Simulation summary

PBEsol predicts that Pb6SSe4Te in P3m1, No. 156 has a unit cell volume of 344.7 Å³ and a number of atoms in the cell of 12. LAK predicts that WMoVCrC2 in P4mm has a conventional cell volume (6 atoms) of 67.86 Å³.